DFT results

Task: estimate the r²SCAN result for hexagonal Sc₂CPo (space group P6₃/mmc).
Answer: E_form -0.83 eV atom⁻¹

Q: What does r2SCAN+U+rVV10 give for monoclinic sodium thallium manganese chloride (NaTlMnCl₄) (space group P2₁/m)?
A: The CBM effective mass is 1.30 m0.

Task: estimate the r2SCAN+rVV10 result for triclinic C₈H₈N₂O₄ (space group P1̄).
Answer: hole mass mh at 8° off the b-axis 9.6 m0, valence-band hole effective mass at an angle of 11° to the reciprocal axis a* 22 m0 and m* of holes at 9° from the normal to (001) 42 m0

Task: estimate the r²SCAN result for orthorhombic barium strontium gallium oxide (BaSrGa₄O₈) (space group Imm2).
Answer: maximum e33 over all directions 1.22 C/m², largest longitudinal piezoelectric modulus d 12.4 pC/N, largest shear piezoelectric modulus d 13.6 pC/N, abs(dh) 4.7 pC/N, longitudinal piezoelectric g constant maximised over direction 110 mV m/N and (k_t²)_max 10.1 %

Task: estimate the r2SCAN+rVV10 result for P41212 SiO2(001) on Fd-3m Y2Ti2O7(100).
Answer: shortest distance across the interface 1.65 Å

Q: What does HSE06 give for hexagonal W-Rh compound WRh₃ (space group P6₃/mmc)?
A: The theoretical band gap is 0.00 eV.

Task: estimate the r²SCAN result for Hf2Ir (space group I4/mcm).
Answer: DOS(EF) 0.86 per eV per atom

Q: What does PET-OMat-S (machine-learned potential) give for monoclinic Nb-Ta-Mo compound Nb₂TaMo₆ (space group C2/m) (-3% uniaxial strain parallel to [100])?
A: The E_strain is 9.934 meV atom⁻¹ and the uniaxial stress (+ tensile, − compressive) is -6.745 GPa.

Q: What does r2SCAN+rVV10 give for tetragonal barium cobalt ruthenium phosphide (BaCoRuP₂) (space group I4̄m2)?
A: The volume per atom is 18.6 Å^3/atom.

Task: estimate the r²SCAN result for trigonal Ba-Mg-Zn-In compound BaMgZn₂In₂ (space group P3̄m1).
Answer: small-sphere absorption in water over the 400–700 nm range 12 μm²/μm³ and small-sphere absorption in water over the 700–1350 nm range 4.7 μm²/μm³

Task: estimate the r2SCAN+rVV10 result for triclinic C₂₈H₂₀CuN₆O₈S₂ (space group P1̄).
Answer: a-axis electron effective mass 18 m0

Q: What does r²SCAN give for tetragonal Ca-Mg-Pt compound CaMg₂Pt₂ (space group I4/mmm)?
A: The ε2 at 0.5 eV excluding the intraband (Drude) term is 46, the ε2 at 0.75 eV excluding the intraband (Drude) term is 22, the ε2 at 1 eV excluding the intraband (Drude) term is 12, the ε2 at 1.25 eV excluding the intraband (Drude) term is 9.3, the ε2 at 1.5 eV excluding the intraband (Drude) term is 9.1 and the ε2 at 2 eV excluding the intraband (Drude) term is 15.

Q: What does HSE06 with spin–orbit coupling give for In0.3125Al0.6875As0.125P0.875/AlAs on GaAs(001)?
A: The conduction band step from In₀.₃₁₂₅Al₀.₆₈₇₅As₀.₁₂₅P₀.₈₇₅ to AlAs is 0.101 eV, the valence band step from AlAs to In₀.₃₁₂₅Al₀.₆₈₇₅As₀.₁₂₅P₀.₈₇₅ is -0.191 eV, the theoretical bandgap of In₀.₃₁₂₅Al₀.₆₈₇₅As₀.₁₂₅P₀.₈₇₅ is 2.061 eV and the theoretical bandgap of AlAs is 1.971 eV.

Q: What does r²SCAN give for CaLaPdSn2 (space group C2/m)?
A: The DOS(EF) is 0.43 per eV per atom.

Q: What does r²SCAN give for La2Cu4Al5 (space group Fmmm)?
A: The L* (CIELAB colour) is 81, the a* (CIELAB colour) is -2, the yellowness (b*) is 1 and the chroma (C*ab) is 2.

Task: estimate the r²SCAN result for orthorhombic Sc₂PSe (space group Pmmn).
Answer: volume per atom 19.6 Å^3/atom